DFT results

1. Ba6GeO2 in C2/m, No. 12: r2SCAN+rVV10 volume of the unit cell 681.5 Å³, number of formula units Z 2, volume per atom 37.86 Å³
2. CdGaAlSTe3 in P1, No. 1: PBEsol unit cell volume 205.1 Å³, number of formula units Z 1, volume per atom 29.30 Å³
3. Hf2Pt3 in I4/mmm, No. 139: r²SCAN volume of the conventional unit cell (10 atoms) 176.2 Å³
4. Sb2PoTe2 in R-3m: r2SCAN+rVV10 unit cell volume (hexagonal axes) 503.1 Å³, number of atoms in the cell 15, volume per atom 33.54 Å³
5. alpha-BeI2 in Ibam: r2SCAN+rVV10 cell volume V (Z = 4) 407.5 Å³
6. Y4PSe2Te in P2/m, No. 10: WC unit cell volume 193.9 Å³, number of atoms in the cell 8
7. AgSe2O5 in Pbcn, No. 60: r²SCAN unit cell volume (Z = 4) 487.4 Å³, volume per atom 15.23 Å³
8. CsH4 in P63/m, No. 176: r²SCAN unit cell volume (Z = 8) 1176 Å³
9. FePO4 in I-4: r2SCAN+U unit cell volume 199.2 Å³, number of formula units Z 2
10. Ag2O in Fm-3m, No. 225: MACE-MPA-0 (machine-learned potential) unit cell volume (Z = 4) 191.1 Å³
11. K2YHfAu4 in P4/mmm, No. 123: PBEsol conventional cell volume 198.9 Å³, number of formula units Z 1
12. ZrTi2O6 in P1: r2SCAN+U unit cell volume 393.5 Å³, number of atoms in the cell 36